We ran HSE06 hybrid DFT on YZrF6 (Fm-3m) and found that its unit cell volume (32 atoms) is 627.4 Å³.

We ran HSE06 hybrid DFT on BeZnS₂ (beryllium zinc sulfide) (No. 8) and found that its unit cell volume (Z = 2) is 136.6 Å³.

We ran r2SCAN meta-GGA on Nb₂AsSe₂ (No. 194) and found that its unit cell volume (Z = 2) is 205.3 Å³.

We ran TM on TaSi (tantalum silicide) (No. 109) and found that its unit cell volume (Z = 4) is 133.4 Å³.

We ran r2SCAN meta-GGA on Ti₃V₂Si₃ (titanium vanadium silicide) (No. 193) and found that its unit cell volume is 227.7 Å³ and its number of atoms in the cell is 16.

We ran r²SCAN+D3(BJ) on Zr2N (P-31m) and found that its unit cell volume (Z = 3) is 142.3 Å³.

We ran DFT (PBEsol) on α-quartz SiO2 (P3221) and found that its unit cell volume (Z = 3) is 115.4 Å³.

We ran DFT-LDA on Ga₂NP (No. 38) and found that its unit cell volume is 411.7 Å³ and its number of formula units Z is 6.

When PbHgSe₂ (lead mercury selenide) (No. 156) is calculated with DFT (PBE), the unit cell volume (4 atoms) is 141.6 Å³ and the volume per atom is 35.39 Å³.

We ran r2SCAN meta-GGA on intermetallic ZrCu₂In (No. 47) and found that its unit cell volume (Z = 1) is 67.09 Å³.

We ran r²SCAN+U on alpha-iron sesquioxide and found that its unit cell volume (hexagonal axes, 30 atoms) is 304.2 Å³ and its volume per atom is 10.14 Å³.

We ran MACE-MPA-0 (machine-learned potential) on intermetallic Co₂RuCu (No. 187) and found that its unit cell volume (4 atoms) is 48.27 Å³.

When Ga₂SeS (No. 187) is calculated with PET-MAD-S 1.6+D3(BJ) (machine-learned potential), the unit cell volume is 182.5 Å³, the number of formula units Z is 2 and the volume per atom is 22.81 Å³.

When ZrSn₂S₆ (zirconium tin sulfide) (No. 12) is calculated with DFT-LDA, the unit cell volume is 387.6 Å³, the number of atoms in the cell is 18 and the volume per atom is 21.53 Å³.

When Ba13Sn8Si6As22 (I-42m) is calculated with r²SCAN+rVV10, the unit cell volume (98 atoms) is 2860 Å³.

When NiMnS₂ (nickel manganese sulfide) (No. 186) is calculated with r²SCAN+rVV10, the unit cell volume (8 atoms) is 121.8 Å³.